1. V<sub>2</sub>SiO<sub>4</sub> (Pnma, #62): r2SCAN+DMFT at 600 K share of one kind of magnetic ion in the states at the poorer edge of the gap by DMFT 0.00 %
2. MgMnO3 (R-3), double counting: following, bands: pbesol, kelvin: 600: PBEsol+DMFT at 600 K share of one kind of magnetic ion in the states at the poorer edge of the gap by DMFT 63 %